FeCd3Se4 in P-4m2
functional: HSE06 hybrid DFT
calculated E_gap: 1.77 eV